Computed values

With r²SCAN, we obtain for monoclinic bismuth magnesium platinum oxide (Bi2MgPtO6) (P2_1/c) a bulk modulus of 103 GPa.
Calculations on Sr2Rh4PdSb3 (P-4m2) with r²SCAN yield a calculated band gap of 0.0 eV.
With r²SCAN, we obtain for hexagonal Mg2Be3(PO4)3(OH)·6H2O (P6_3) an energy above hull of 0.0 meV/atom, a cohesive energy of 4.70 eV/atom and a density of 2.34 g/cm³.
Calculations on tetragonal zirconium tin telluride (ZrSnTe) (I4/mmm) with r²SCAN yield a reflectance (450 nm) of 47 %, a reflectance (550 nm) of 48 %, a reflectance (633 nm) of 53 % and a reflectance (650 nm) of 53 %.
With r2SCAN+rVV10, we obtain for triclinic potassium lead chloride (K3Pb2Cl8) (P-1) a bulk modulus of 9 GPa.
Calculations on Si on Ga's site in GaTeF (Pm) (site 1b at 0.14 0.5 0.52) with r2SCAN+rVV10 with HSE06 band edges (remark: further charges may be stable) yield a transition level above valence band (+1/-1) of 2.19 eV and a transition level below conduction band (+1/-1) of 0.69 eV.
Calculations on Fr2TlScF6 (Fm-3m) with r²SCAN yield an electrons per atom (filled shells, F 2p) of 5.7 and a band centre from the valence band top (filled shells, F 2p) of -2.41 eV.
With MACE-MPA-0 (machine-learned potential), we obtain for tetragonal intermetallic MoCo2Cu (I4/mmm) a shear modulus (Hill average) of 111.9 GPa, a Young's modulus (Hill average) of 290.5 GPa, an elastic constant C11 of 342.4 GPa, an elastic constant C12 of 160.6 GPa, an elastic constant C13 of 203.1 GPa and an elastic constant C33 of 341.6 GPa.
With r²SCAN, we obtain for MgNi6P4 (P-6m2) a mean Bader charge (Mg) of 1.68 e, a mean Bader charge (Ni) of 0.15 e and a mean Bader charge (P) of -0.64 e.
With r²SCAN, we obtain for a double perovskite La2NiIrO6(010) slab (terminated by 2 O, with La beneath) a moment within spheres of topmost atoms (Ni) of 1.55 μB and a moment within spheres of topmost atoms (Ir) of 0.45 μB.
With r2SCAN+rVV10, we obtain for CrB-type TaB (111) on monoclinic Ir4Si5 (001) a work of separation of 3.76 J/m², a shortest distance across of 2.11 Å and a contact potential of -0.629 eV.
With r²SCAN, we obtain for tetragonal manganese cadmium germanide (Mn2CdGe) (I4mm) (remark: doubtful: the cells may be in different spin or electronic states, so their differences needn't come from the stated change) a volume of 15 Å³/atom.
With r2SCAN+U, we obtain for monoclinic Co2IO6 (P2/m) a mean Bader basin volume (Co) of 8.5 Å³, a mean Bader basin volume (I) of 8.6 Å³ and a mean Bader basin volume (O) of 12.9 Å³.
With DD-RSH-CAM, we obtain for a Mg-on-Cd antisite defect (Mg_Cd) in monoclinic magnesium cadmium sulfide (Mg5CdS6) (C2/m) (remark: further charges may be stable) a transition level above valence band (+2/0) of 0.23 eV and a transition level below conduction band (+2/0) of 3.45 eV.
Calculations on trigonal InSiTe3 (P-31m) with MACE-MPA-0+D3(BJ) (machine-learned potential) (remark: without LO-TO splitting) yield a top optical phonon of 492 cm-1.
Calculations on Sc4InC2As (P-6m2) with r²SCAN yield a states at the Fermi level of 0.33 per eV per atom.